Q: What does r2SCAN+U shifted to the HSE06 gap give for MnAs2O6 (space group P-31m)?
A: The photon energy hν at the 1 per micron onset of direct absorption is 4.46 eV, the calculated energy difference ΔE (absorption onset minus band gap) is 0.74 eV, the photon energy hν at the 10 per micron onset of direct absorption is 5.39 eV, the direct optical absorption coefficient α at λ = 589 nm is 0.00 per μm and the theoretical maximum power conversion efficiency of a 0.5 μm thick solar cell from direct absorption is 0.0 %.

Q: What does r2SCAN shifted to the HSE06 gap give for monoclinic BVO (BiVO$_4$) (space group C2/c, No. 15)?
A: The photon energy hν at the 1 per micron onset of direct absorption is 4.52 eV, the calculated energy difference ΔE (absorption onset minus band gap) is 0.01 eV, the photon energy hν at the 10 per micron onset of direct absorption is 4.65 eV, the direct optical absorption coefficient α at λ = 589 nm is 0.00 per μm and the theoretical maximum power conversion efficiency of a 0.5 μm thick solar cell from direct absorption is 0.0 %.

Task: estimate the r2SCAN shifted to the HSE06 gap result for tetragonal Ba$_2$O$_6$TaYb (space group I4/m, No. 87).
Answer: photon energy hν at the 1 per micron onset of direct absorption 5.03 eV, calculated energy difference ΔE (absorption onset minus band gap) 0.10 eV, photon energy hν at the 10 per micron onset of direct absorption 5.10 eV, direct optical absorption coefficient α at λ = 589 nm 0.00 per μm and theoretical maximum power conversion efficiency of a 0.5 μm thick solar cell from direct absorption 0.0 %

Q: What does r2SCAN shifted to the HSE06 gap give for monoclinic CuO$_7$P$_2$Zn (space group C2, No. 5)?
A: The photon energy hν at the 1 per micron onset of direct absorption is 4.06 eV, the calculated energy difference ΔE (absorption onset minus band gap) is 0.10 eV, the photon energy hν at the 10 per micron onset of direct absorption is 4.45 eV, the direct optical absorption coefficient α at λ = 589 nm is 0.00 per μm and the theoretical maximum power conversion efficiency of a 0.5 μm thick solar cell from direct absorption is 0.0 %.

Task: estimate the r2SCAN shifted to the HSE06 gap result for orthorhombic MgNpO$_4$ (space group Cmmm, No. 65).
Answer: photon energy hν at the 1 per micron onset of direct absorption 4.05 eV, calculated energy difference ΔE (absorption onset minus band gap) 0.91 eV, photon energy hν at the 10 per micron onset of direct absorption 4.23 eV, direct optical absorption coefficient α at λ = 589 nm 0.00 per μm and theoretical maximum power conversion efficiency of a 0.5 μm thick solar cell from direct absorption 0.6 %

Task: estimate the r2SCAN shifted to the HSE06 gap result for kamchatkite ClCu$_3$KO$_9$S$_2$ (space group Pnma, No. 62).
Answer: photon energy hν at the 1 per micron onset of direct absorption 3.69 eV, calculated energy difference ΔE (absorption onset minus band gap) 0.07 eV, photon energy hν at the 10 per micron onset of direct absorption 3.87 eV, direct optical absorption coefficient α at λ = 589 nm 0.00 per μm and theoretical maximum power conversion efficiency of a 0.5 μm thick solar cell from direct absorption 0.6 %

Q: What does r2SCAN shifted to the HSE06 gap + SOC give for monoclinic BiCl$_6$In (space group C2, No. 5)?
A: The photon energy hν at the 1 per micron onset of direct absorption is 3.85 eV, the calculated energy difference ΔE (absorption onset minus band gap) is 0.07 eV, the photon energy hν at the 10 per micron onset of direct absorption is 3.86 eV, the direct optical absorption coefficient α at λ = 589 nm is 0.00 per μm and the theoretical maximum power conversion efficiency of a 0.5 μm thick solar cell from direct absorption is 0.2 %.

Q: What does r2SCAN+rVV10 shifted to the HSE06 gap give for rhombohedral Cl$_6$K$_2$PbZn (space group R$\bar{3}$, No. 148)?
A: The photon energy hν at the 1 per micron onset of direct absorption is 4.64 eV, the calculated energy difference ΔE (absorption onset minus band gap) is 0.55 eV, the photon energy hν at the 10 per micron onset of direct absorption is 4.67 eV, the direct optical absorption coefficient α at λ = 589 nm is 0.00 per μm and the theoretical maximum power conversion efficiency of a 0.5 μm thick solar cell from direct absorption is 0.0 %.

Task: estimate the r2SCAN shifted to the HSE06 gap + SOC result for monoclinic BiLiO$_7$P$_2$ (space group P2$_1$, No. 4).
Answer: photon energy hν at the 1 per micron onset of direct absorption 4.92 eV, calculated energy difference ΔE (absorption onset minus band gap) 0.10 eV, photon energy hν at the 10 per micron onset of direct absorption 4.97 eV, direct optical absorption coefficient α at λ = 589 nm 0.00 per μm and theoretical maximum power conversion efficiency of a 0.5 μm thick solar cell from direct absorption 0.0 %

Task: estimate the r2SCAN+rVV10 shifted to the HSE06 gap result for orthorhombic Hg$_2$InRbS$_4$ (space group I222, No. 23).
Answer: photon energy hν at the 1 per micron onset of direct absorption 3.09 eV, calculated energy difference ΔE (absorption onset minus band gap) 0.39 eV, photon energy hν at the 10 per micron onset of direct absorption 3.87 eV, direct optical absorption coefficient α at λ = 589 nm 0.00 per μm and theoretical maximum power conversion efficiency of a 0.5 μm thick solar cell from direct absorption 3.7 %

Task: estimate the r2SCAN shifted to the HSE06 gap + SOC result for monoclinic Cl$_4$CsTlZn (space group P2$_1$/m, No. 11).
Answer: photon energy hν at the 1 per micron onset of direct absorption 4.50 eV, calculated energy difference ΔE (absorption onset minus band gap) 0.06 eV, photon energy hν at the 10 per micron onset of direct absorption 4.95 eV, direct optical absorption coefficient α at λ = 589 nm 0.00 per μm and theoretical maximum power conversion efficiency of a 0.5 μm thick solar cell from direct absorption 0.0 %

Q: What does r2SCAN+rVV10 shifted to the HSE06 gap give for C15H17O4P (space group P21)?
A: The photon energy hν at the 1 per micron onset of direct absorption is 3.95 eV, the calculated energy difference ΔE (absorption onset minus band gap) is 0.23 eV, the photon energy hν at the 10 per micron onset of direct absorption is 4.00 eV, the direct optical absorption coefficient α at λ = 589 nm is 0.00 per μm and the theoretical maximum power conversion efficiency of a 0.5 μm thick solar cell from direct absorption is 0.0 %.

Task: estimate the r2SCAN+rVV10 shifted to the HSE06 gap result for monoclinic C$_4$H$_8$Cl$_2$O$_2$Sn (space group P2$_1$/c, No. 14).
Answer: photon energy hν at the 1 per micron onset of direct absorption 6.51 eV, calculated energy difference ΔE (absorption onset minus band gap) 0.17 eV, photon energy hν at the 10 per micron onset of direct absorption 6.69 eV, direct optical absorption coefficient α at λ = 589 nm 0.00 per μm and theoretical maximum power conversion efficiency of a 0.5 μm thick solar cell from direct absorption 0.0 %

Task: estimate the r2SCAN+U+rVV10 shifted to the HSE06 gap result for trigonal BrClV (space group P3m1, No. 156).
Answer: photon energy hν at the 1 per micron onset of direct absorption 4.28 eV, calculated energy difference ΔE (absorption onset minus band gap) 0.07 eV, photon energy hν at the 10 per micron onset of direct absorption 5.42 eV, direct optical absorption coefficient α at λ = 589 nm 0.00 per μm and theoretical maximum power conversion efficiency of a 0.5 μm thick solar cell from direct absorption 0.0 %

Q: What does r2SCAN shifted to the HSE06 gap give for X2-Lu2SiO5 (space group C2/c)?
A: The photon energy hν at the 1 per micron onset of direct absorption is 6.48 eV, the calculated energy difference ΔE (absorption onset minus band gap) is 0.23 eV, the photon energy hν at the 10 per micron onset of direct absorption is 7.63 eV, the direct optical absorption coefficient α at λ = 589 nm is 0.00 per μm and the theoretical maximum power conversion efficiency of a 0.5 μm thick solar cell from direct absorption is 0.0 %.

Task: estimate the r2SCAN shifted to the HSE06 gap result for La3NpO7 (space group P-1).
Answer: photon energy hν at the 1 per micron onset of direct absorption 3.67 eV, calculated energy difference ΔE (absorption onset minus band gap) 0.48 eV, photon energy hν at the 10 per micron onset of direct absorption 5.64 eV, direct optical absorption coefficient α at λ = 589 nm 0.00 per μm and theoretical maximum power conversion efficiency of a 0.5 μm thick solar cell from direct absorption 1.0 %

Task: estimate the r2SCAN+rVV10 shifted to the HSE06 gap result for triclinic C$_{18}$H$_{20}$N$_8$NiO$_2$ (space group P$\bar{1}$, No. 2).
Answer: photon energy hν at the 1 per micron onset of direct absorption 4.86 eV, calculated energy difference ΔE (absorption onset minus band gap) 1.26 eV, photon energy hν at the 10 per micron onset of direct absorption 5.12 eV, direct optical absorption coefficient α at λ = 589 nm 0.00 per μm and theoretical maximum power conversion efficiency of a 0.5 μm thick solar cell from direct absorption 0.0 %

Q: What does r2SCAN shifted to the HSE06 gap + SOC give for tetragonal Br$_5$Ca$_2$Fr$_3$I$_2$ (space group I4/mmm, No. 139)?
A: The photon energy hν at the 1 per micron onset of direct absorption is 4.91 eV, the calculated energy difference ΔE (absorption onset minus band gap) is 0.13 eV, the photon energy hν at the 10 per micron onset of direct absorption is 5.52 eV, the direct optical absorption coefficient α at λ = 589 nm is 0.00 per μm and the theoretical maximum power conversion efficiency of a 0.5 μm thick solar cell from direct absorption is 0.0 %.

Q: What does r2SCAN+rVV10 shifted to the HSE06 gap give for monoclinic Ga$_2$I$_4$KNa (space group P2/m, No. 10)?
A: The photon energy hν at the 1 per micron onset of direct absorption is 3.47 eV, the calculated energy difference ΔE (absorption onset minus band gap) is 0.31 eV, the photon energy hν at the 10 per micron onset of direct absorption is 4.11 eV, the direct optical absorption coefficient α at λ = 589 nm is 0.00 per μm and the theoretical maximum power conversion efficiency of a 0.5 μm thick solar cell from direct absorption is 1.9 %.

Task: estimate the r2SCAN+rVV10 shifted to the HSE06 gap result for monoclinic BiCl$_6$Cs$_2$Rb (space group P2$_1$/c, No. 14).
Answer: photon energy hν at the 1 per micron onset of direct absorption 5.08 eV, calculated energy difference ΔE (absorption onset minus band gap) 0.06 eV, photon energy hν at the 10 per micron onset of direct absorption 5.18 eV, direct optical absorption coefficient α at λ = 589 nm 0.00 per μm and theoretical maximum power conversion efficiency of a 0.5 μm thick solar cell from direct absorption 0.0 %

Task: estimate the r2SCAN shifted to the HSE06 gap result for rhombohedral Ba$_2$BiO$_6$Sm (space group R$\bar{3}$, No. 148) (remark: 4f levels left out).
Answer: photon energy hν at the 1 per micron onset of direct absorption 4.16 eV, calculated energy difference ΔE (absorption onset minus band gap) 0.45 eV, photon energy hν at the 10 per micron onset of direct absorption 4.42 eV, direct optical absorption coefficient α at λ = 589 nm 0.00 per μm and theoretical maximum power conversion efficiency of a 0.5 μm thick solar cell from direct absorption 0.1 %

Task: estimate the r2SCAN shifted to the HSE06 gap result for tetragonal Ba$_7$O$_{24}$SrTi$_8$ (space group I4mm, No. 107).
Answer: photon energy hν at the 1 per micron onset of direct absorption 3.79 eV, calculated energy difference ΔE (absorption onset minus band gap) 0.47 eV, photon energy hν at the 10 per micron onset of direct absorption 4.16 eV, direct optical absorption coefficient α at λ = 589 nm 0.00 per μm and theoretical maximum power conversion efficiency of a 0.5 μm thick solar cell from direct absorption 0.3 %

Task: estimate the r2SCAN shifted to the HSE06 gap result for tetragonal La$_2$O$_5$SrZn (space group I4/mcm, No. 140).
Answer: photon energy hν at the 1 per micron onset of direct absorption 5.41 eV, calculated energy difference ΔE (absorption onset minus band gap) 0.62 eV, photon energy hν at the 10 per micron onset of direct absorption 5.81 eV, direct optical absorption coefficient α at λ = 589 nm 0.00 per μm and theoretical maximum power conversion efficiency of a 0.5 μm thick solar cell from direct absorption 0.0 %

Task: estimate the r2SCAN shifted to the HSE06 gap result for CaZnSi2N4 (space group I-4).
Answer: photon energy hν at the 1 per micron onset of direct absorption 4.61 eV, calculated energy difference ΔE (absorption onset minus band gap) 0.47 eV, photon energy hν at the 10 per micron onset of direct absorption 5.63 eV, direct optical absorption coefficient α at λ = 589 nm 0.00 per μm and theoretical maximum power conversion efficiency of a 0.5 μm thick solar cell from direct absorption 0.0 %